Mg4GeSi in R-3m / r2SCAN / electron band mass 0.27 m_0
NaCo(CO3)(PO4) in P2_1 / r²SCAN+U / per-atom electron population of the occupied Co(3d) states 6.9 / band center ε_3d − E_VBM of occupied Co states -3.43 eV / per-atom electron population of the occupied C(2p) states 1.4 / band center ε_2p − E_VBM of occupied C states -5.39 eV / per-atom electron population of the occupied P(3p) states 1.0 / band center ε_3p − E_VBM of occupied P states -5.14 eV
BaEuVO4 in C2 / r²SCAN+U / magnetic polarization J 0.96 T / Fermi-level spin polarization 100 %
CsNaMgO2 in C2/c / PBEsol / mean clamped-ion dielectric constant 3.482 / n_avg (long-wavelength limit, mean over directions) 1.866
Tl3YSb2Te6 in C2/m / r²SCAN+rVV10 / per-atom electron population of the occupied Tl(6s) states 1.9 / band center ε_6s − E_VBM of occupied Tl states -5.09 eV / per-atom electron population of the occupied Tl(6p) states 1.1 / per-atom electron population of the occupied Y(4d) states 1.8 / per-atom electron population of the occupied Sb(5s) states 1.9 / band center ε_5s − E_VBM of occupied Sb states -8.80 eV
InAlPAs in Pmm2, +3% biaxial strain in the (001) plane / rVV10 / volume 25.8 A^3/atom
TiSe (titanium monoselenide) in Pnma / r2SCAN / titanium electric field gradient (V_zz) -0.93 ×10²¹ V/m² / (V_xx − V_yy)/V_zz at the Ti site 0.31 / unsigned quadrupole coupling constant (QCC) of Ti 5.57 MHz / maximum titanium nuclear quadrupole resonance (NQR) frequency 1.18 MHz / selenium electric field gradient (V_zz) 2.43 ×10²¹ V/m² / (V_xx − V_yy)/V_zz at the Se site 0.26
Cu3Au3Nb2Se8 in P-43m / r2SCAN / a-axis lattice thermal conductivity at room temperature (r2SCAN, phonon BTE) 0.67 W/m-K / b-axis lattice thermal conductivity at room temperature from the Boltzmann transport equation with r2SCAN 0.67 W/m-K / r2SCAN BTE lattice thermal conductivity along c at room temperature 0.67 W/m-K / thermal-conductivity-weighted median phonon mean free path at room temperature from r2SCAN BTE calculations 76.7 nm / isotopically pure average lattice thermal conductivity at room temperature (r2SCAN, BTE) 0.67 W/m-K / four-phonon contribution to the total scattering rate of heat-carrying phonons at room temperature (BTE, r2SCAN) 26.4 %